DFT results

- Ca2CuO3 (Immm, orthorhombic), -2% uniaxial deformation along [100]: PBEsol lowest optical phonon at the zone centre (negative if imaginary) 161.5 cm⁻¹